Calculated properties

With DFT-r2SCAN, we obtain for La2Ti3O9 (C2/m) an E_hull of 31 meV atom⁻¹, a cohesive energy Ec of 6.94 eV atom⁻¹ and a mass density of 5.37 g/cc.
Calculations on a freestanding sheet of AlB3N2P2 with DFT-HSE06 yield an a-axis lattice constant of 3.045 Å, a lattice parameter b of 5.221 Å, an average nearest-neighbor distance ⟨dNN⟩ of 1.608 Å and a geometric thickness (center to center of the outermost atoms) of 3.378 Å.